{"formula": "Zr2SiN", "sg": "P63/mmc", "xc": "isotropic Eliashberg theory in PBEsol", "superconducting temperature by isotropic Eliashberg theory [K]": 3.1}